Pb2P2S7 (No. 5), -1% axial strain in the [001] direction by GGA-PBEsol -> volume 24 A^3/atom